Computed values

Crystal  Symmetry  Theory  Magnetic moment [μB/formula unit]
TiVCu  P4/nmm  DFT (r2SCAN)  0.00